DFT results

Task: estimate the r2SCAN result for a (0001)-oriented trigonal Li2Ca3Zn2P4 surface in P-3m1, No. 164 (remark: on (0001), next to P and Zn).
Answer: energy barrier for dissociating gaseous H2 on the surface (r²SCAN) 0.888 eV, dissociative chemisorption energy of H2 with fragments on neighbouring sites at the r²SCAN level 0.68 eV and r²SCAN transition state energy for dissociative chemisorption of H2 0.89 eV

Task: estimate the r2SCAN result for a (010)-oriented monoclinic C6I6 surface in P2_1/c, No. 14 (remark: on (010), nearest to C).
Answer: energy barrier for dissociating gaseous H2 on the surface (r²SCAN) 2.734 eV and r²SCAN transition state energy for dissociative chemisorption of H2 2.73 eV